Within r2SCAN with HSE06 band edges, an O vacancy defect in monoclinic BaBiO3 [No. 12] (site 8j at 0.04 0.26 0.3, in the growth that favours it most) (remark: further charges may be stable) is found to have an energy of defect formation with the Fermi level at the gap centre of 0.09 eV. Within RPA@r2SCAN, Hf2VPt intermetallic [No. 123] is found to have a formation energy per atom of -0.5 eV per atom.